## C22H24O4S2 (P-1)
r2SCAN+rVV10 results
Vzz(S): -27.2 ×10²¹ V/m²
asymmetry parameter η of the S EFG tensor: 0.61
S quadrupolar coupling constant CQ (absolute value): 45.6 MHz
frequency of the uppermost S NQR line: 24.2 MHz

## Mg3Ag3Sn (P63/m)
DFT-r2SCAN results
Vzz(Sn): -6.90 ×10²¹ V/m²
asymmetry parameter η of the Sn EFG tensor: 0.00

## beta-Si3N4
DFT-r2SCAN results
Vzz(Si): 0.95 ×10²¹ V/m²
asymmetry parameter η of the Si EFG tensor: 0.44

## Ba5Sb (P4/mmm)
DFT-r2SCAN results
Vzz(Sb): 9.46 ×10²¹ V/m²
asymmetry parameter η of the Sb EFG tensor: 0.00
Sb quadrupolar coupling constant CQ (absolute value): 124 MHz
frequency of the uppermost Sb NQR line: 37.3 MHz